First-principles data

C₄NNa₄P₃ [Fmm2] by PBEsol (remark: doubtful: the cell and its end members may not have kept one structure) -> formation energy referenced to the Pmmn phases of NaCN and NaCP 46.60 meV atom⁻¹